| Compound | Symmetry | Functional | Maximum local magnetic moment [Bohr magnetons] | Volume magnetization μ_0M [T] | Energy gain of the FM state over the most stable alternative spin configuration [meV per magnetic atom] |
|---|---|---|---|---|---|
| lithium vanadium oxyfluoride | Cmcm | r2SCAN+U | 1.50 | 0.00 | -74 |